Simulation summary

When CrVO4-type InPO4 is calculated with r2SCAN, the minimum phosphorus–oxygen bond distance d_min is 1.51 angstrom and the minimum indium–oxygen bond distance d_min is 2.08 angstrom.
When triclinic C6H16O4SSn in #2 is calculated with r²SCAN+rVV10, the minimum hydrogen–carbon bond distance d_min is 1.09 angstrom, the minimum carbon–oxygen bond distance d_min is 1.43 angstrom, the minimum oxygen–sulfur bond distance d_min is 1.45 angstrom and the minimum tin–carbon bond distance d_min is 2.11 angstrom.
We ran r²SCAN+rVV10 on orthorhombic La3P in #62 and found that its minimum lanthanum–phosphorus bond distance d_min is 3.07 angstrom.
When SrNi4GeP2 in P4/mmm is calculated with r2SCAN, the minimum nickel–phosphorus bond distance d_min is 2.20 angstrom, the minimum nickel–germanium bond distance d_min is 2.37 angstrom and the minimum strontium–phosphorus bond distance d_min is 3.21 angstrom.
We ran r2SCAN on rhombohedral Sc2Zn16In in #160 and found that its closest Zn–Zn contact distance is 2.46 angstrom, its minimum zinc–indium bond distance d_min is 2.68 angstrom and its minimum scandium–zinc bond distance d_min is 2.92 angstrom.
When monoclinic Ca2AgSi in #11 is calculated with r2SCAN, the minimum silver–silicon bond distance d_min is 2.64 angstrom and the minimum calcium–silver bond distance d_min is 3.01 angstrom.
When rhombohedral GeAt2 in #166 is calculated with r²SCAN+rVV10, the minimum germanium–astatine bond distance d_min is 3.08 angstrom.
When triclinic RbAg2NbBr8 in #2 is calculated with r²SCAN+rVV10, the minimum niobium–bromine bond distance d_min is 2.51 angstrom, the minimum silver–bromine bond distance d_min is 2.62 angstrom and the minimum rubidium–bromine bond distance d_min is 3.42 angstrom.
When orthorhombic La4AuZn in #62 is calculated with r2SCAN, the minimum lanthanum–gold bond distance d_min is 2.96 angstrom and the minimum lanthanum–zinc bond distance d_min is 2.97 angstrom.
We ran r2SCAN on orthorhombic Y4Ga2O9 in #60 and found that its minimum gallium–oxygen bond distance d_min is 1.83 angstrom and its minimum yttrium–oxygen bond distance d_min is 2.23 angstrom.
We ran r2SCAN on monoclinic MnFePt3 in #15 and found that its minimum iron–platinum bond distance d_min is 2.62 angstrom and its minimum manganese–platinum bond distance d_min is 2.64 angstrom.
When hexagonal SrPd6Sn4 in #187 is calculated with r2SCAN, the minimum palladium–tin bond distance d_min is 2.65 angstrom and the minimum strontium–tin bond distance d_min is 3.35 angstrom.